Simulation summary

GFN1-xTB (tight binding) run on AlB4N5 [I-4, No. 82] finished: transverse sound velocity vt of the polycrystalline aggregate = 8.022 km s⁻¹, θD from the mean sound velocity = 1387 K
PET-OMat-S (machine-learned potential) run on CeNiAl3Si [Cm, No. 8] finished: transverse sound velocity vt of the polycrystalline aggregate = 3.518 km s⁻¹, θD from the mean sound velocity = 449.7 K
PBEsol run on WMoRuNi [Pmm2, No. 25] finished: transverse sound velocity vt of the polycrystalline aggregate = 2.876 km s⁻¹, θD from the mean sound velocity = 401.2 K
r2SCAN run on RhCuAl2 [P4/mmm] finished: transverse sound velocity vt of the polycrystalline aggregate = 3.108 km s⁻¹, θD from the mean sound velocity = 439.9 K
PBEsol run on GeSiS2Se2 [C2] finished: transverse sound velocity vt of the polycrystalline aggregate = 2.013 km s⁻¹, θD from the mean sound velocity = 228.7 K
PET-OMat-S (machine-learned potential) run on MoW2Mn6Si3 [C2/m] finished: transverse sound velocity vt of the polycrystalline aggregate = 3.516 km s⁻¹, θD from the mean sound velocity = 508.1 K
PBEsol run on Cs4SnPb3Sb4 [P3m1, No. 156] finished: transverse sound velocity vt of the polycrystalline aggregate = 1.346 km s⁻¹, θD from the mean sound velocity = 129.4 K
PBEsol run on AgBSSe [I2_12_12_1, No. 24] finished: transverse sound velocity vt of the polycrystalline aggregate = 2.079 km s⁻¹, θD from the mean sound velocity = 271.7 K
PET-OMat-S (machine-learned potential) run on Hf10ZnCd [I4/mmm, No. 139] finished: transverse sound velocity vt of the polycrystalline aggregate = 1.819 km s⁻¹, θD from the mean sound velocity = 217.3 K